hexagonal As2S3 (space group P6_3) by r2SCAN+rVV10 => magnetic moment 0.00 μB per formula unit
triclinic CuIn2Se3Br (space group P1) by r2SCAN+rVV10 => magnetic moment per formula unit 0.00 μB
tetragonal La2Au3Zn3Sb2 (space group P-4m2) by r²SCAN => total spin moment 0.00 μB/formula unit
orthorhombic NaAgCuAuS2 (space group Pbcm) by r²SCAN => total spin moment per formula unit 0.00 μB
TiMoRe2 (space group R3m) by r²SCAN => total spin moment 0.00 μB per formula unit
orthorhombic RbCoNp2S4 (space group Cmcm) by r²SCAN => net magnetic moment 6.0 μB/formula unit
orthorhombic MnFeB2 (space group Amm2) by r2SCAN+rVV10 => net magnetic moment 4.38 μB per formula unit
Zr4RhSi (space group P4/mcc) by r²SCAN => magnetic moment per formula unit 0.00 μB
orthorhombic FeTaO4 (space group Cmmm) by r²SCAN (remark: not the ground state) => magnetic moment per formula unit 5.00 μB
orthorhombic Ti6Sn5 by r²SCAN => magnetic moment 0.00 μB/formula unit
CdMnSe2 (space group Cm) by r²SCAN => magnetic moment 0.00 μB per formula unit
tetragonal FeMoO4Cl (space group P4/nmm) by vdW-DF-C09 => total magnetic moment 0.00 μB/formula unit
orthorhombic Mo13Cr3 (space group Amm2) by r²SCAN => total magnetic moment per formula unit 0.22 μB
monoclinic TiP2O6 (space group P2_1/c) by r2SCAN+rVV10 => magnetic moment 0.00 μB per formula unit
Y3Ge5 (space group P-62c) by r²SCAN => net moment m per formula unit 0.00 Bohr magnetons
monoclinic MoTa2VO8 (space group Cm) by r²SCAN (remark: another spin order may be lower) => total spin moment 3.00 μB/formula unit